Compound & Space group & Method & Remark & Magnetic moment [μB/formula unit] \\
\hline
K2Mo2Br5Cl3 & C2 & rev-vdW-DF2 & - & 0.00 \\
Fe4Mn & Fmmm & LDA & other calculations of this phase find no net moment & 9.11 \\
Ba$_2$AgGa & Amm2 & r²SCAN & - & 0.00 \\
Ti$_3$Nb$_2$WO$_{14}$ & C2/m & r2SCAN+rVV10 & - & 0.00 \\
TiWS$_2$Te$_2$ & P-6m2 & optB88-vdW & doubtful: the cells may be in different spin or electronic states, so their differences needn't come from the stated change & 0.20 \\
Ga$_{16}$Al$_{15}$Si$_2$As$_{31}$ & R3m & HSEsol & - & 0.00 \\
SrFeO$_2$ & P4/mmm & r²SCAN & other calculations of this phase find no net moment & 4.00 \\
KNiAlH$_6$ & Imma & r²SCAN & - & 0.00 \\
FeCo2Ni2 & I4/mmm & PBE & - & 7.16 \\
Li$_4$H & R-3m & r²SCAN & - & 0.00 \\
CaY$_3$ZnInSe$_8$ & Pmc2$_1$ & r2SCAN+rVV10 & - & 0.00 \\
KSnCl$_3$ & P2$_1$3 & r2SCAN+rVV10 & - & 0.00 \\
Cr$_2$MnGe & I4/mmm & r²SCAN & - & 2.7 \\
CuFeS2 & P21/c & r²SCAN & - & 0.00 \\
Co$_3$Pd & C2/m & BLYP & another spin order may be lower & 5.56 \\
La$_2$Sc$_3$Ni$_5$ & Pmmn & r²SCAN & - & 0.00 \\